DFT results

bixbyite In2O3, vacancy-Ti pair (V_In–Ti_In) | DFT-HSE06 (remark: the host may rearrange around Ti_In–v_In(+2); the host may rearrange around Ti_In–v_In(+1)) | (2+/+) CTL above the VBM 0.53 eV | (2+/+) CTL below the CBM 2.07 eV
strontium calcium phosphide Sr2CaP2 (space group Ibam, no. 72), P vacancy | DFT-HSE06 | (2+/+) CTL above the VBM 0.70 eV | (2+/+) CTL below the CBM 1.26 eV | (+/0) CTL above the VBM 1.64 eV | (+/0) CTL below the CBM 0.32 eV
magnesium hafnium oxide Mg2HfO4 (space group C2/m, no. 12), O interstitial | r2SCAN with HSE06 band edges (remark: further charges may be stable) | (+/0) CTL above the VBM 1.09 eV | (+/0) CTL below the CBM 4.39 eV
sodium dysprosium selenide NaDySe2 (space group R-3m, no. 166), Na vacancy | DFT-HSE06 (remark: further charges may be stable; 4f levels left out) | (0/-) CTL above the VBM 0.06 eV | (0/-) CTL below the CBM 2.56 eV
lithium magnesium bromide Li2MgBr4 (space group Cmmm, no. 65), substitutional Se impurity at the Br site, 4j, frac. coords. 0 0.26 0.5 | r2SCAN with HSE06 band edges | (3+/+) CTL above the VBM 0.83 eV | (3+/+) CTL below the CBM 4.97 eV | (+/0) CTL above the VBM 1.39 eV | (+/0) CTL below the CBM 4.42 eV | (0/-) CTL above the VBM 1.97 eV | (0/-) CTL below the CBM 3.83 eV
GaTeF (space group Pm), O on F's site, site 1a at 0.7 0 0.79 | DFT-HSE06 | (+/-) CTL above the VBM 1.83 eV | (+/-) CTL below the CBM 1.05 eV
HfAs2O7 (space group P21/c), Al on Hf's site | DFT-HSE06 (remark: further charges may be stable) | (+/0) CTL above the VBM 0.48 eV | (+/0) CTL below the CBM 5.76 eV | (0/-) CTL above the VBM 1.22 eV | (0/-) CTL below the CBM 5.03 eV
ZnTi(BO3)2 (space group P21/c, no. 14), substitutional Al impurity at the Zn site | r2SCAN with HSE06 band edges (remark: further charges may be stable) | (+/0) CTL above the VBM 3.37 eV | (+/0) CTL below the CBM 1.01 eV
Ba2GeS4 (space group Pnma, no. 62), substitutional Sb impurity at the Ge site | r2SCAN+rVV10 with HSE06 band edges (remark: The perfect crystal gains by a distortion that a defect or a carrier set off in another calculation, so it is probably unstable at 0 K, and these numbers are for the undistorted form) | (+/-) CTL above the VBM 1.59 eV | (+/-) CTL below the CBM 1.78 eV
rutile TiO2 (space group P42/mnm, no. 136), interstitial Al atom | r2SCAN with HSE06 band edges (remark: further charges may be stable) | (3+/2+) CTL above the VBM 3.21 eV | (3+/2+) CTL below the CBM 0.17 eV
silver copper niobium selenide AgCu2NbSe4 (space group P-42m, no. 111), substitutional Ti impurity at the Nb site | r2SCAN+rVV10 with HSE06 band edges | (0/-) CTL above the VBM 0.23 eV | (0/-) CTL below the CBM 1.79 eV
lithium tantalum niobium oxide Li2TaNbO6 (space group R3, no. 146), Li-on-Nb antisite | DFT-HSE06 | (+/0) CTL above the VBM 1.65 eV | (+/0) CTL below the CBM 3.50 eV | (0/4-) CTL above the VBM 2.07 eV | (0/4-) CTL below the CBM 3.08 eV
chalcopyrite AgInS2 (space group I-42d, no. 122), S-on-In antisite | DFT-HSE06 | (2+/+) CTL above the VBM 0.27 eV | (2+/+) CTL below the CBM 1.26 eV | (+/0) CTL above the VBM 0.45 eV | (+/0) CTL below the CBM 1.08 eV | (0/-) CTL above the VBM 0.83 eV | (0/-) CTL below the CBM 0.70 eV
Ti2RhIrAs2 (space group Pm), O on As's site, site 1a at 0.37 0 0.12 | r2SCAN with HSE06 band edges (remark: further charges may be stable) | (0/-) CTL above the VBM 0.38 eV | (0/-) CTL below the CBM 1.35 eV | (-/2-) CTL above the VBM 0.99 eV | (-/2-) CTL below the CBM 0.73 eV | (2-/3-) CTL above the VBM 1.27 eV | (2-/3-) CTL below the CBM 0.45 eV
zincospiroffite (Zn2Te3O8), O vacancy, 8f (0.08, 0.09, 0.35) | r2SCAN with HSE06 band edges (remark: further charges may be stable) | (2+/0) CTL above the VBM 2.18 eV | (2+/0) CTL below the CBM 2.57 eV
columbite-type ZnV2O6, vanadium-on-Zn antisite | r2SCAN with HSE06 band edges (remark: further charges may be stable) | (3+/2+) CTL above the VBM 1.96 eV | (3+/2+) CTL below the CBM 1.55 eV | (2+/+) CTL above the VBM 2.23 eV | (2+/+) CTL below the CBM 1.28 eV | (+/0) CTL above the VBM 2.59 eV | (+/0) CTL below the CBM 0.92 eV
chalcopyrite AgAlS2, S-on-Al antisite | DFT-HSE06 | (+/0) CTL above the VBM 0.49 eV | (+/0) CTL below the CBM 2.66 eV | (0/-) CTL above the VBM 1.37 eV | (0/-) CTL below the CBM 1.79 eV | (-/3-) CTL above the VBM 2.53 eV | (-/3-) CTL below the CBM 0.62 eV
Bi2Ge3O9 (space group P63/m), Sn on Bi's site | r2SCAN with HSE06 band edges | (+/0) CTL above the VBM 1.89 eV | (+/0) CTL below the CBM 2.64 eV | (0/-) CTL above the VBM 2.24 eV | (0/-) CTL below the CBM 2.29 eV
Sr3P6O6N8 (space group P-3, no. 147), O vacancy | DD-RSH-CAM | (2+/+) CTL above the VBM 1.53 eV | (2+/+) CTL below the CBM 5.84 eV | (+/0) CTL above the VBM 2.05 eV | (+/0) CTL below the CBM 5.32 eV
beta-Si3N4 (space group P63/m, no. 176), O-Ge pair (O_i–Ge_Si) | DFT-HSE06 (remark: the host may rearrange around Ge_Si–O_i(-2)) | (0/2-) CTL above the VBM 2.39 eV | (0/2-) CTL below the CBM 3.38 eV
YScO2Se (space group P21/m, no. 11), substitutional Mg impurity at the Y site | r2SCAN with HSE06 band edges (remark: further charges may be stable) | (0/-) CTL above the VBM 0.53 eV | (0/-) CTL below the CBM 2.72 eV
HfZrO4 (space group Pc), Ga on Hf's site next to La on Zr's site, an ordered alloy | PBE0 (remark: the host may rearrange around Ga_Hf–La_Zr(0)) | (0/2-) CTL above the VBM 1.87 eV
holmium copper sulfide HoCuS2 (space group Pnma, no. 62), Cu-on-Ho antisite | DD-RSH-CAM (remark: further charges may be stable; 4f levels left out) | (-/2-) CTL above the VBM 1.53 eV | (-/2-) CTL below the CBM 1.50 eV
amorphous O0.5714In0.1429Ga0.1429Zn0.1429, Ga-on-Zn antisite, averaged over sites | DFT-HSE06 (remark: this method failed its lab check; a learned potential made the glass; only 1 of 6 sites gave a value) | (+/-) CTL above the VBM 3.07 eV | (+/-) CTL below the CBM -0.37 eV
hexagonal MoTe2, substitutional F impurity at the Te site | r2SCAN+rVV10 with HSE06 band edges | (+/0) CTL above the VBM 0.76 eV | (+/0) CTL below the CBM 0.43 eV
gallium nitride GaN, substitutional La impurity at the Ga site | DD-RSH-CAM | (+/0) CTL above the VBM 0.60 eV | (+/0) CTL below the CBM 3.03 eV
C13H11ClCuN3 (space group Cmc21, no. 36), substitutional O impurity at the Cl site | r2SCAN+rVV10 with HSE06 band edges (remark: further charges may be stable) | (0/-) CTL above the VBM 2.03 eV | (0/-) CTL below the CBM 0.45 eV
xenotime YPO4 (space group I41/amd), O vacancy | r2SCAN with HSE06 band edges (remark: further charges may be stable) | (2+/0) CTL above the VBM 2.81 eV | (2+/0) CTL below the CBM 5.01 eV | (0/-) CTL above the VBM 6.86 eV | (0/-) CTL below the CBM 0.96 eV
strontium calcium hafnium oxide SrCa3Hf4O12 (space group Pm, no. 6), substitutional Li impurity at the Sr site | r2SCAN with HSE06 band edges (remark: further charges may be stable) | (0/-) CTL above the VBM 0.92 eV | (0/-) CTL below the CBM 5.16 eV
Ba4Bi2O (space group I4mm), F on O's site | DD-RSH-CAM | (+/0) CTL above the VBM 1.12 eV | (+/0) CTL below the CBM 0.00 eV
hafnium nitride Hf3N4 (space group C2/m, no. 12), substitutional Al impurity at the Hf site, 4i Wyckoff site with reduced coordinates (0.23, 0, 0.73) | DD-RSH-CAM | (3+/-) CTL above the VBM 0.81 eV | (3+/-) CTL below the CBM 1.18 eV
monoclinic Ga2O3, Zr-C pair (Zr_Ga–C_O) | DFT-r2SCAN (remark: C_O–Zr_Ga(+5) has rearranged away from the named sites; C_O–Zr_Ga(+5) may not be converged; C_O–Zr_Ga(+4) has rearranged away from the named sites; C_O–Zr_Ga(+4) may not be converged) | (5+/4+) CTL above the VBM 0.81 eV